## Cr4Sb3AsO16 (Fmmm)
DFT-HSE06 results
HSE06 band gap reduction on ferromagnetic spin alignment: 0.78 eV
Eg (HSE06, FM): 2.20 eV

## tetragonal CsCrF4 (P4/mmm, No. 123)
DFT-HSE06 results
HSE06 band gap reduction on ferromagnetic spin alignment: 0.96 eV
Eg (HSE06, FM): 3.93 eV